Q: What does r²SCAN give for CeScSi₃ (Cmcm)?
A: The hull distance is 23 meV/atom, the cohesive energy (E_coh) is 5.13 eV atom⁻¹, the Fermi-level density of states is 0.67 per eV per atom, the bare electronic specific heat coefficient γ is 7.90 mJ/(mol K²) and the D_calc is 4.63 g/cm^3.

Q: What does GGA-PBEsol give for In₃PAs₂ (I4/mmm)?
A: The lowest optical-branch frequency at the BZ center (negative for an imaginary mode) is 34.08 1/cm, the mean linear expansion coefficient α at room temperature is 17.21 ppm/K, the macroscopic Grüneisen parameter at room temperature is 2.087, the C_p(300 K) is 152.22 J/(mol K) and the S at 298.15 K is 263.40 J/(mol K).

Q: What does r²SCAN give for La₆InSb (P4/mmm)?
A: The hull distance is 51 meV/atom, the cohesive energy (E_coh) is 4.12 eV atom⁻¹, the Fermi-level density of states is 1.19 per eV per atom, the bare electronic specific heat coefficient γ is 22.40 mJ/(mol K²), the D_calc is 6.92 g/cm^3 and the ΔH_f (incl. SOC) is -0.550 eV atom⁻¹.

Q: What does ab initio molecular dynamics (r2SCAN, at a learned potential's melting point) give for LiCaGe₂ (Pnma)?
A: The latent heat of melting from ab initio MD is 77.6 kJ/mol, the ΔV_fus/V_solid is 5.6 %, the V_solid at the calculated melting point T_m (ab initio MD) is 22.59 Å³/atom, the melt density from ab initio molecular dynamics at the calculated melting temperature is 3.35 g/cm^3 and the electronic DOS at E_F of the melt from ab initio molecular dynamics at the calculated melting temperature is 0.33 per eV and atom.

Q: What does r²SCAN give for Ta₇₄Si₂₆ amorphous alloy (remark: a learned potential made the glass)?
A: The vibrational entropy (300 K) is 4.07 k_B per atom and the E_ZPE is 33.8 meV/atom.

Task: estimate the r²SCAN result for ScPb₂NbO₆ (Amm2).
Answer: lowest optical-branch frequency at the BZ center (negative for an imaginary mode) 47.06 1/cm, mean linear expansion coefficient α at room temperature 3.162 ppm/K, macroscopic Grüneisen parameter at room temperature 0.407, C_p(300 K) 203.8 J/(mol K) and S at 298.15 K 255.5 J/(mol K)

Task: estimate the r2SCAN+rVV10 result for Cs₃Ag₂PdBr₉ (P3̄m1).
Answer: hull distance 9 meV/atom, cohesive energy (E_coh) 2.89 eV atom⁻¹, Fermi-level density of states 0.24 per eV per atom, bare electronic specific heat coefficient γ 8.4 mJ/(mol K²) and D_calc 5.25 g/cm^3

Task: estimate the r²SCAN result for RuSb₂O₆ (P4₂/mnm).
Answer: hull distance 92 meV/atom, cohesive energy (E_coh) 4.47 eV atom⁻¹, Fermi-level density of states 0.32 per eV per atom, bare electronic specific heat coefficient γ 6.66 mJ/(mol K²), D_calc 6.98 g/cm^3 and ΔH_f (incl. SOC) -1.302 eV atom⁻¹

Q: What does r2SCAN+rVV10 give for Ba₂Cd₂As₃ (C2/m)?
A: The phonon entropy at 50 K is 49.0 J/(mol K), the phonon entropy at 100 K is 128.8 J/(mol K), the phonon entropy at 200 K is 235.2 J/(mol K), the phonon entropy at 298 K is 302.4 J/(mol K), the phonon entropy at 600 K is 422.1 J/(mol K) and the phonon entropy at 1000 K is 511.0 J/(mol K).

Q: What does r2SCAN, harmonic give for Nb4N5 (I4/m)?
A: The vib. entropy (298 K, r2SCAN) is 163.8 J/(mol K), the r2SCAN frequency of the highest-lying Γ phonon before the LO-TO correction is 650 1/cm, the frequency of the most unstable phonon mode from r2SCAN (negative, or 0 if all modes are stable) is 0 1/cm, the min. optical phonon freq. at Γ (DFT-r2SCAN, neg. if imag.) is 126 1/cm, the r²SCAN mean phonon frequency is 374 1/cm and the zero-point energy (r2SCAN) is 69.5 meV/atom.

Task: estimate the PBEsol+DMFT result for TiCo₂Al₂ (R3m) (-3% strain along the [0001] axis, no transverse cell relaxation).
Answer: electronic specific heat coefficient 23.270 mJ/(mol K²)

Task: estimate the r2SCAN+rVV10 result for Ba₂ZnSb₂ (Ibam).
Answer: isochoric molar heat capacity at 50 K 70.0 J/(mol K), isochoric molar heat capacity at 100 K 105.5 J/(mol K), isochoric molar heat capacity at 200 K 119.5 J/(mol K), isochoric molar heat capacity at 298 K 122.0 J/(mol K), isochoric molar heat capacity at 600 K 124.0 J/(mol K) and isochoric molar heat capacity at 1000 K 124.5 J/(mol K)

Q: What does PBEsol+DMFT give for Fe₉Se₂S₆ (I4/mmm)?
A: The electronic specific heat coefficient is 167.69 mJ/(mol K²).

Q: What does r2SCAN, quasi-harmonic to first order, at constant pressure, with the electrons' part, if any give for β-Ge3N4 (P63/m)?
A: The heat capacity at constant pressure at room temperature (r2SCAN) is 115.5 J/(mol K).

Task: estimate the r²SCAN result for Pd7SnP2Te2 (I4/mmm).
Answer: hull distance 38 meV/atom, cohesive energy (E_coh) 4.06 eV atom⁻¹, Fermi-level density of states 0.32 per eV per atom, bare electronic specific heat coefficient γ 9.0 mJ/(mol K²), D_calc 8.80 g/cm^3 and ΔH_f (incl. SOC) -0.445 eV atom⁻¹

Q: What does GGA-PBEsol give for W3Ru (Pm-3n)?
A: The lowest optical-branch frequency at the BZ center (negative for an imaginary mode) is 69.63 1/cm, the mean linear expansion coefficient α at room temperature is 5.918 ppm/K, the macroscopic Grüneisen parameter at room temperature is 2.176, the C_p(300 K) is 99.36 J/(mol K) and the S at 298.15 K is 149.48 J/(mol K).

Q: What does r²SCAN give for LaCuAu4In2 (R-3m)?
A: The hull distance is 62 meV/atom, the cohesive energy (E_coh) is 3.74 eV atom⁻¹, the Fermi-level density of states is 0.35 per eV per atom, the bare electronic specific heat coefficient γ is 6.56 mJ/(mol K²), the D_calc is 12.18 g/cm^3 and the ΔH_f (incl. SOC) is -0.458 eV atom⁻¹.

Q: What does r2SCAN+U give for Fe-langasite Sr₃Fe₃SbSi₂O₁₄?
A: The isochoric molar heat capacity at 50 K is 85 J/(mol K), the isochoric molar heat capacity at 100 K is 196 J/(mol K), the isochoric molar heat capacity at 200 K is 336 J/(mol K), the isochoric molar heat capacity at 298 K is 421 J/(mol K), the isochoric molar heat capacity at 600 K is 520 J/(mol K) and the isochoric molar heat capacity at 1000 K is 552 J/(mol K).

Task: estimate the r²SCAN result for Ti₂Fe₃Zn (P6₃/mmc).
Answer: hull distance 67 meV/atom, cohesive energy (E_coh) 4.31 eV atom⁻¹, Fermi-level density of states 0.72 per eV per atom, bare electronic specific heat coefficient γ 10.20 mJ/(mol K²) and D_calc 6.78 g/cm^3

Task: estimate the r²SCAN result for YAu₂In₄ (P2₁/m).
Answer: hull distance 43 meV/atom, cohesive energy (E_coh) 3.42 eV atom⁻¹, Fermi-level density of states 0.28 per eV per atom, bare electronic specific heat coefficient γ 4.55 mJ/(mol K²), D_calc 9.85 g/cm^3 and ΔH_f (incl. SOC) -0.497 eV atom⁻¹

Q: What does r²SCAN give for Ba₂Ni₂Zn₇ (P1̄)?
A: The hull distance is 66 meV/atom, the cohesive energy (E_coh) is 2.33 eV atom⁻¹, the Fermi-level density of states is 0.44 per eV per atom, the bare electronic specific heat coefficient γ is 11.6 mJ/(mol K²) and the D_calc is 6.25 g/cm^3.

Q: What does r²SCAN give for PtCu8 (I4/mmm)?
A: The hull distance is 5 meV/atom, the cohesive energy (E_coh) is 4.17 eV atom⁻¹, the Fermi-level density of states is 0.28 per eV per atom, the bare electronic specific heat coefficient γ is 5.94 mJ/(mol K²), the D_calc is 10.89 g/cm^3 and the ΔH_f (incl. SOC) is -0.068 eV atom⁻¹.

Task: estimate the r2SCAN, harmonic result for Ba₃La(BO₃)₃ (R3̄).
Answer: r2SCAN first phonon gap ω_top/ω_bottom (no gap = 1) 1.03, zero-point energy (r2SCAN) 80.5 meV/atom and vib. entropy (298 K, r2SCAN) 370 J/(mol K)

Q: What does r2SCAN+rVV10, harmonic give for TlTeF₅ (Pnma)?
A: The maximum phonon frequency (dispersion-corrected r2SCAN) is 598 1/cm, the vibrational entropy at 298 K (dispersion-corrected r2SCAN) is 235.9 J/(mol K) and the frequency of the most unstable phonon mode in r2SCAN with van der Waals corrections (negative, or 0 if none is unstable) is 0 1/cm.

Q: What does r²SCAN give for Zr₅₁Y₄₉ amorphous alloy (remark: a learned potential made the glass; some cells are partly ordered)?
A: The vibrational entropy (300 K) is 5.15 k_B per atom and the E_ZPE is 21.4 meV/atom.

Task: estimate the r2SCAN, harmonic, at constant volume result for LiMgCuAl (F-43m).
Answer: constant-volume heat capacity at 298 K (r2SCAN, harmonic approximation) 87.6 J/(mol K)

Q: What does PBEsol+DMFT give for Er2Ni2Al (Immm)?
A: The electronic specific heat coefficient is 7.365 mJ/(mol K²).

Q: What does r2SCAN+rVV10 give for amorphous 58.1ZrO₂-16.3Bi₂O₃-25.6TiO₂ (mol%) (remark: a learned potential made the glass)?
A: The vibrational entropy (300 K) is 2.53 k_B per atom and the E_ZPE is 64.7 meV/atom.

Task: estimate the r²SCAN result for Y₁₂Cu₆Al (Im3̄).
Answer: hull distance 6 meV/atom, cohesive energy (E_coh) 4.22 eV atom⁻¹, Fermi-level density of states 0.49 per eV per atom, bare electronic specific heat coefficient γ 21.8 mJ/(mol K²) and D_calc 5.12 g/cm^3

Q: What does r²SCAN give for Zn₂Al₃ (C2/m)?
A: The hull distance is 59 meV/atom, the cohesive energy (E_coh) is 2.68 eV atom⁻¹, the Fermi-level density of states is 0.36 per eV per atom, the bare electronic specific heat coefficient γ is 4.20 mJ/(mol K²) and the D_calc is 4.48 g/cm^3.

Task: estimate the r²SCAN result for SrScIr₄ (F4̄3m).
Answer: hull distance 112 meV/atom, cohesive energy (E_coh) 6.22 eV atom⁻¹, Fermi-level density of states 0.93 per eV per atom, bare electronic specific heat coefficient γ 13.14 mJ/(mol K²), D_calc 14.04 g/cm^3 and ΔH_f (incl. SOC) -0.507 eV atom⁻¹

Q: What does r²SCAN give for CePt₂GeSi (P4/nmm)?
A: The hull distance is 0.0 meV/atom, the cohesive energy (E_coh) is 5.87 eV atom⁻¹, the Fermi-level density of states is 0.61 per eV per atom, the bare electronic specific heat coefficient γ is 7.20 mJ/(mol K²), the D_calc is 11.36 g/cm^3 and the ΔH_f (incl. SOC) is -1.077 eV atom⁻¹.